Simulation summary

PBE gives KBa4Sb3O (space group I4/mcm) a unit cell volume (Z = 4) of 1350 Å³.